- ZnGe$_{13}$Si$_{17}$P (Pm): r2SCAN NN Si–P separation 2.26 Å, NN Zn–P separation 2.34 Å, Si–Si nearest-neighbor distance 2.35 Å, NN Ge–P separation 2.36 Å, NN Ge–Si separation 2.39 Å, NN Zn–Si separation 2.39 Å
- erbium bismuth oxide ErBiO$_4$ (C2/c): r2SCAN NN Bi–O separation 2.02 Å, NN Er–O separation 2.25 Å
- TaV$_4$W$_5$ intermetallic (P4/mmm): r2SCAN NN V–W separation 2.66 Å, NN Ta–W separation 2.77 Å
- potassium rhenium nitride K$_4$ReN$_3$ (C2/c): r2SCAN NN Re–N separation 1.80 Å, NN K–N separation 2.73 Å
- bismuth indium selenide Bi$_2$In$_2$Se$_5$ (P$\bar{3}$m1): r2SCAN+rVV10 NN Bi–Se separation 2.85 Å, NN In–Se separation 2.91 Å
- LuOBr (lutetium oxybromide) (P4/nmm): r2SCAN+rVV10 NN Lu–O separation 2.17 Å, NN Lu–Br separation 3.11 Å
- ThP7 (P212121): r2SCAN P–P nearest-neighbor distance 2.19 Å, NN Th–P separation 2.96 Å
- manganese indium aluminum selenide MnIn$_2$AlSe$_6$ (C2/c): r2SCAN+rVV10 NN Al–Se separation 2.52 Å, NN Mn–Se separation 2.52 Å, NN In–Se separation 2.56 Å
- VSiTe3 (P-1): r2SCAN+rVV10 Si–Si nearest-neighbor distance 2.28 Å, NN Si–Te separation 2.50 Å, NN V–Te separation 2.75 Å
- CsKLiBi intermetallic (R3m): r2SCAN+rVV10 NN Li–Bi separation 3.09 Å, NN K–Li separation 3.51 Å, NN Cs–Bi separation 3.89 Å
- CsPu3F9 (P-6m2): r2SCAN+U NN Pu–F separation 2.29 Å, NN Cs–F separation 3.36 Å
- Sc$_3$MgAg$_4$ intermetallic (P4/mmm): r2SCAN NN Mg–Ag separation 2.91 Å, NN Sc–Ag separation 2.93 Å
- ThP$_2$O$_6$F$_2$ (P$\bar{3}$m1): r2SCAN+rVV10 NN P–O separation 1.51 Å, NN P–F separation 1.56 Å, NN Th–O separation 2.30 Å
- mercury beryllium selenide HgBeSe$_2$ (Pna2$_1$): r2SCAN NN Be–Se separation 2.23 Å, NN Hg–Se separation 2.66 Å
- InKBrCl (P4mm): r2SCAN+rVV10 NN In–Cl separation 2.84 Å, NN K–Br separation 3.19 Å
- Tl$_2$FeC$_2$O$_6$ (C2/m): r2SCAN+U+rVV10 NN C–O separation 1.28 Å, NN Fe–O separation 2.08 Å, NN Tl–O separation 2.82 Å
- lithium copper fluoride Li$_3$Cu$_4$F$_{12}$ (Im$\bar{3}$): r2SCAN NN Li–F separation 1.96 Å, NN Cu–F separation 1.97 Å
- Hf$_2$Ti$_3$Rh intermetallic (R$\bar{3}$m): r2SCAN NN Ti–Rh separation 2.58 Å, NN Hf–Ti separation 3.00 Å
- europium zinc arsenide Eu$_2$Zn$_2$As$_3$ (C2/m): r2SCAN NN Zn–As separation 2.51 Å, As–As nearest-neighbor distance 2.58 Å, NN Eu–As separation 3.03 Å
- thallium yttrium gallium bromide Tl$_2$YGaBr$_6$ (R3): r2SCAN+rVV10 NN Y–Br separation 2.78 Å, NN Ga–Br separation 3.00 Å, NN Tl–Br separation 3.28 Å
- copper molybdenum oxide Cu$_2$MoO$_4$ (Fddd): r2SCAN NN Mo–O separation 1.78 Å, NN Cu–O separation 1.81 Å
- rubidium yttrium scandium selenide Rb$_2$YScSe$_4$ (P2/m): r2SCAN+rVV10 NN Sc–Se separation 2.76 Å, NN Y–Se separation 2.86 Å, NN Rb–Se separation 3.35 Å
- zirconium cobalt aluminum boride Zr$_2$Co$_5$AlB$_2$ (P4/mbm): r2SCAN NN Co–B separation 2.09 Å, NN Zr–B separation 2.53 Å, NN Co–Al separation 2.54 Å
- γ-silver sulfide iodide: r2SCAN NN Ag–S separation 2.54 Å, NN Ag–I separation 3.03 Å
- CeAc2UN4 (P2/m): r2SCAN NN U–N separation 2.27 Å, NN Ce–N separation 2.52 Å, NN Ac–N separation 2.72 Å
- calcium nickel phosphide CaNi$_5$P$_2$ (Immm): r2SCAN NN Ni–P separation 2.16 Å, NN Ca–P separation 2.89 Å
- Fr₂ThF₆ (P6̄2m): r2SCAN NN Th–F separation 2.28 Å, NN Fr–F separation 3.04 Å
- Pd$_3$Zn$_5$ intermetallic (Fmmm): r2SCAN NN Pd–Zn separation 2.63 Å
- Ca$_2$TeAt$_2$ (P$\bar{3}$m1): r2SCAN+rVV10 NN Ca–Te separation 3.18 Å, NN Ca–At separation 3.22 Å
- radium zinc plutonium oxide Ra$_2$ZnPuO$_6$ (Immm): r2SCAN+U NN Zn–O separation 1.98 Å, NN Pu–O separation 2.03 Å, NN Ra–O separation 2.98 Å
- BaPt$_3$Ga$_4$ intermetallic (P4/mmm): r2SCAN NN Pt–Ga separation 2.54 Å, NN Ba–Pt separation 3.42 Å
- Hf$_6$ZrIn intermetallic (Amm2): r2SCAN Hf–Hf nearest-neighbor distance 3.08 Å, NN Hf–In separation 3.14 Å, NN Hf–Zr separation 3.14 Å